DFT results

DFT (r2SCAN) predicts that BaCu3V2O8(OH)2 (space group C2/m) has an energy offset ΔE to the next same-spin valence band of 0.17 eV.
r2SCAN+rVV10 gives NaSrNpBr6 (space group P-31c) an energy offset ΔE to the next same-spin valence band of 0.00 eV and a depth of the opposite-spin valence-band top below the VBM of 1.99 eV.
r2SCAN+rVV10 predicts that UHBr2 (space group R3m) has an energy offset ΔE to the next same-spin valence band of 0.00 eV.
r2SCAN+U predicts that YScCr2O6 (space group R3) has an energy offset ΔE to the next same-spin valence band of 0.04 eV.
DFT (r2SCAN) gives Na4Sc3NpSe8 (space group R-3m) an energy offset ΔE to the next same-spin valence band of 0.00 eV.
r2SCAN+U predicts that ZnNi2AsO6 (space group P1) has an energy offset ΔE to the next same-spin valence band of 0.31 eV.
r2SCAN+U gives AgFeSi2O6 (space group C2/c) an energy offset ΔE to the next same-spin valence band of 0.00 eV.
r2SCAN+rVV10 gives LiUI4Br2 (space group C2/m) an energy offset ΔE to the next same-spin valence band of 0.05 eV.
r2SCAN+rVV10 gives Cs2OsBr2F4 (space group Fmmm) an energy offset ΔE to the next same-spin valence band of 0.53 eV.
r2SCAN+U gives YMnW2O8 (space group P-1) an energy offset ΔE to the next same-spin valence band of 0.49 eV.
DFT (r2SCAN) gives NaEuP2O7 (space group P21/c) an energy offset ΔE to the next same-spin valence band of 0.00 eV.
DFT (r2SCAN) predicts that BaPdIO6 (space group C2) has an energy offset ΔE to the next same-spin valence band of 0.90 eV.
r2SCAN+rVV10 gives MnAl2Po4 (space group I-42m) an energy offset ΔE to the next same-spin valence band of 0.00 eV.
DFT (r2SCAN) predicts that Li3Y2NpS6 (space group C2/m) has an energy offset ΔE to the next same-spin valence band of 0.00 eV.
r2SCAN+U predicts that barium nickel tetrafluoride (BaNiF4) (space group Cmc21) has an energy offset ΔE to the next same-spin valence band of 0.01 eV.
DFT (r2SCAN) gives BaPr2MnS5 (space group I4/mcm) an energy offset ΔE to the next same-spin valence band of 0.00 eV.